r2SCAN meta-GGA run on monoclinic BaSr6Mg2 (C2/m) finished: bulk elastic modulus = 13 GPa
DFT (PBEsol) run on tetragonal Nb5Fe (P4/mmm) finished: bulk elastic modulus = 191 GPa
BLYP run on rhombohedral InBiSe2 (R-3m) finished: bulk elastic modulus = 30 GPa
HSE06 hybrid DFT run on orthorhombic HfAl2 (Cmmm) finished: bulk elastic modulus = 113 GPa
SevenNet-l3i5 (machine-learned potential) run on orthorhombic SrZnGa2Sn (Imm2) finished: bulk elastic modulus = 43 GPa
r2SCAN meta-GGA run on tetragonal AgCd2AlTe4 (I-4) finished: bulk elastic modulus = 44 GPa
r2SCAN meta-GGA run on monoclinic Hf2ZrNi2Pd2Sb4 (Pm) finished: bulk elastic modulus = 115 GPa
r2SCAN meta-GGA run on trigonal Rh3Cu2Sb (P-3m1) finished: bulk elastic modulus = 201 GPa
r2SCAN+U run on orthorhombic SrCu2O3 (Cmmm) finished: bulk elastic modulus = 108 GPa
PET-MAD-S 1.6 (machine-learned potential) run on orthorhombic Ta3Pt4Cu (Pmmm) finished: bulk elastic modulus = 225 GPa
r2SCAN+rVV10 run on orthorhombic CaY4Bi5 (Immm) finished: bulk elastic modulus = 54 GPa
r2SCAN meta-GGA run on orthorhombic Mn4AlGe (Pmc21) finished: bulk elastic modulus = 81 GPa